Calculated properties

formula; space group; method; result
olivine-type Ca₂SiS₄; -; HSE06 hybrid DFT; unit cell volume (Z = 4) 697.5 Å³
tetragonal BiOI; P4/nmm; HSE06+D3(BJ); unit-cell volume (Z = 2) 139.3 Å³
Ca₄Ga₈SnGe₃; I4/mmm, no. 139; PET-MAD-S 1.6 (machine-learned potential); "unit cell volume 656.1 Å³; number of formula units Z 2; volume per atom 20.50 Å³"
chalcopyrite GaAlP₂; -; PET-OMAD-S (machine-learned potential); "cell volume 324.7 Å³; number of formula units Z 4"
K₂NaBi; P6₃/mmc, no. 194; r²SCAN+rVV10; "unit cell volume 309.8 Å³; number of formula units Z 2"
In₅N₃As₂; I4̄m2, no. 119; PET-OMat-S (machine-learned potential); "cell volume V 415.8 Å³; number of formula units Z 2"
Y₃Pt₇Cu₂; R3̄m, no. 166; r2SCAN meta-GGA; "unit cell volume (hexagonal axes) 636.5 Å³; number of formula units Z 3; volume per atom 17.68 Å³"
KCl3; Pccm; r2SCAN meta-GGA; "cell volume V 250.9 Å³; number of formula units Z 2"
ThRhAs; F-43m; r2SCAN meta-GGA; "unit cell volume 273.7 Å³; number of formula units Z 4"
α-Mg₃Bi₂; P3̄m1, no. 164; optB86b-vdW; "unit cell volume 140.0 Å³; number of atoms in the cell 5"
Ge3Si; P-6m2; GGA-PBEsol; "unit cell volume (8 atoms) 176.0 Å³; volume per atom 22.00 Å³"
NbW₂CN₂; P6̄m2, no. 187; DFT-LDA; volume of the unit cell (Z = 1) 61.17 Å³
stishovite (SiO2); P42/mnm; r2SCAN meta-GGA; unit cell volume (6 atoms) 46.74 Å³
CSi₃; P3m1, no. 156; r2SCAN meta-GGA; "unit cell volume (Z = 1) 58.88 Å³; volume per atom 14.72 Å³"
Nb₂Co₃Ni₃; C222, no. 21; HSE06 hybrid DFT; "volume of the conventional unit cell 200.7 Å³; number of formula units Z 2"
LiBaSrCuO₄; Pmmm, no. 47; GGA-PBEsol; unit cell volume (8 atoms) 111.0 Å³